First-principles data

CoSn3F3 (R3m)
functional: r²SCAN+rVV10
peak separation of the ¹¹⁹Sn quadrupole doublet: 5.25 mm/s